Computed values

Crystal	Symmetry	Case	Theory	Remark	Result
cubic Co4MgCa	F-43m, no. 216	-	PBEsol	-	mean atomic volume 13.9 Å3/atom
Hf2Si	I4/mcm	-1.2% biaxial strain in the (001) plane	HSEsol	-	minimum optical phonon frequency ω_min at the Γ point (imaginary modes negative) 107.2 cm⁻¹
monoclinic VMnTe3	P21/m, no. 11	-	r2SCAN+rVV10	-	average QTAIM atomic volume of Mn 12.9 Å3; average QTAIM atomic volume of V 12.1 Å3; average QTAIM atomic volume of Te 33.8 Å3
Sr3Ga2O6	I4/mmm	Si on Ga's site	r2SCAN with HSE06 band edges	-	(0/+1) defect level above the top of the valence band 2.83 eV; (0/+1) defect level below the bottom of the conduction band 0.02 eV
cubic ordered Ga0.75Al0.25Sb	P-43m, no. 215	H_i	r2SCAN+rVV10 with HSE06 band edges	-	(−1/+1) defect level above the top of the valence band 0.40 eV; (−1/+1) defect level below the bottom of the conduction band 0.66 eV
ZrTi2Ni	Cmcm	-	r2SCAN	-	calculated density 6.02 g/cc; ΔE vs. competing phases 16 meV/atom; E_coh 5.15 eV atom⁻¹; D(E_F) 0.65 per eV per atom
cubic ZnW2O4	Fd-3m, no. 227	-	HSE06	-	minimum optical phonon frequency ω_min at the Γ point (imaginary modes negative) -523.9 cm⁻¹
tetragonal Ga4LiAs3Te2	I-4m2, no. 119	-	r2SCAN+rVV10	-	mean atomic volume 24.9 Å3/atom
orthorhombic IrCoMn6	Amm2, no. 38	-	r2SCAN+SOC	-	spin magnetization 0.93 T
orthorhombic distrontium stannate (Sr2SnO4)	Cmce, no. 64	Fe_i	the study of a defect (r2SCAN, against HSE06's band edges)	-	defect formation energy at mid-gap under the most favorable growth conditions 1.71 eV; interstitial formation energy at mid-gap (elemental reference) 1.71 eV
monoclinic PtPb2LiO6	P21/c, no. 14	-	r2SCAN	-	N(E_F) including spin-orbit coupling 0.23 per eV per atom
MgCdCu2	Fm-3m	-	HSE06	without LO-TO splitting	ω_max(Γ) 243 cm⁻¹
orthorhombic Sn2Ge	Pnna, no. 52	-	r2SCAN	-	enthalpy of formation 0.06 eV atom⁻¹
α-dibismuth trimolybdenum dodecaoxide	-	hole carriers	HSE06	-	maximum power factor divided by relaxation time at 300 K 7.7 ×10¹⁰ W/(m K² s); maximum power factor divided by relaxation time at 600 K 13 ×10¹⁰ W/(m K² s); maximum power factor divided by relaxation time at 900 K 16 ×10¹⁰ W/(m K² s)
orthorhombic indium oxide fluoride (InOF)	Fddd, no. 70	-	r2SCAN	-	percent a-axis strain at 1% volumetric strain 0.45; relative change in lattice constant b (%) for a volume expansion of 1% 0.25; Δc/c (%) per 1% ΔV/V 0.30
orthorhombic InIr2Sc6	Immm, no. 71	-	r2SCAN	-	ε′(633 nm) -2.1; imaginary permittivity ε″ at 633 nm 18